DFT results

CZSiS (space group No. 31) by rev-vdW-DF2 → unit cell volume 289.8 Å³, number of atoms in the cell 16
MgYScNi₂ (space group No. 119) by SevenNet-0 (machine-learned potential) → unit cell volume 191.4 Å³, number of formula units Z 2
LiMg2NS (space group P4/mmm) by DFT-LDA → unit cell volume 65.77 Å³, number of atoms in the cell 5
ScHfZnIn (space group P4mm) by rev-vdW-DF2 → unit cell volume 78.85 Å³, number of atoms in the cell 4
YFe11Ga (space group P4/nmm) by r2SCAN meta-GGA → unit cell volume 352.6 Å³, number of atoms in the cell 26
alpha-scandium by r2SCAN meta-GGA → unit cell volume (2 atoms) 49.83 Å³
TiWO₅ (space group No. 31) by GGA-PBEsol → unit cell volume 183.3 Å³, number of formula units Z 2
L12 LaPd3 (space group Pm-3m) by optB88-vdW → unit cell volume 76.96 Å³, number of formula units Z 1, volume per atom 19.24 Å³
In₂NP (space group No. 156) by rSCAN → unit cell volume (Z = 2) 161.6 Å³
CrNi₆Ge (space group No. 123) by GGA-PBEsol → unit cell volume (Z = 1) 86.33 Å³
YNiAl₂ (space group No. 63) by PET-OMat-S (machine-learned potential) → unit cell volume 284.9 Å³, number of atoms in the cell 16
ScNi₃B₂ (space group No. 191) by optB88-vdW → unit cell volume 63.16 Å³, number of formula units Z 1
Tb(IO3)3 (space group P21/c) by r2SCAN meta-GGA → unit cell volume 791.4 Å³, number of atoms in the cell 52
AgIn₂BiS₂ (space group No. 119) by PET-MAD-S 1.6 (machine-learned potential) → unit cell volume 345.1 Å³, number of atoms in the cell 12
TiMnNiSb (space group No. 129) by r2SCAN+rVV10 → unit cell volume 119.0 Å³, number of formula units Z 2
BiSc₃Te₂ (space group No. 71) by r2SCAN+rVV10 → unit cell volume (12 atoms) 308.3 Å³
Cu₂Si (space group No. 71) by vdW-DF-cx → unit cell volume (6 atoms) 72.34 Å³
YMoC2 (space group Pnma) by GGA-PBE → unit cell volume 208.6 Å³, number of atoms in the cell 16, volume per atom 13.04 Å³
MgIr₂Sn₂ (space group No. 59) by GGA-PBEsol → unit cell volume 186.4 Å³, number of formula units Z 2, volume per atom 18.64 Å³
Ir₂Al₃ (space group No. 139) by r2SCAN meta-GGA → unit cell volume 138.9 Å³, number of formula units Z 2
Ta₆PdPt (space group No. 200) by r2SCAN meta-GGA → unit cell volume (Z = 1) 138.1 Å³
LiIO2F2 (space group Cmcm) by r2SCAN+rVV10 → unit cell volume (24 atoms) 309.4 Å³
ordered Ga₀.₂₅Al₀.₇₅As (space group No. 121) by r2SCAN+rVV10 → unit cell volume (16 atoms) 362.7 Å³, volume per atom 22.67 Å³
K₄Ge₄TaNb₃O₂₀ (space group No. 4) by r2SCAN meta-GGA → unit cell volume 995.2 Å³, number of formula units Z 2
LuCoScSbI₂ (space group No. 160) by r2SCAN+rVV10 → unit cell volume (hexagonal axes, Z = 3) 504.9 Å³
PrBiHf₂O₇ (space group No. 46) by r2SCAN meta-GGA → unit cell volume (Z = 4) 628.3 Å³
ThFe₂Si₂ (space group No. 139) by r2SCAN meta-GGA → unit cell volume (Z = 2) 164.3 Å³
Al₈Hf₃N₁₂ (space group No. 157) by r2SCAN meta-GGA → unit cell volume (Z = 1) 264.0 Å³, volume per atom 11.48 Å³
PdBi₂ (space group No. 58) by MACE-MPA-0 (machine-learned potential) → unit cell volume (Z = 2) 163.9 Å³
Ba5P4 (space group Cmce) by PET-OMat-S (machine-learned potential) → unit cell volume 1200 Å³, number of formula units Z 4, volume per atom 33.34 Å³
ScAlBC (space group No. 164) by r2SCAN meta-GGA → unit cell volume 88.64 Å³, number of formula units Z 2
Ba₄Mn₂TiSbO₁₁ (space group No. 109) by r2SCAN meta-GGA → unit cell volume (Z = 4) 1066 Å³, volume per atom 14.02 Å³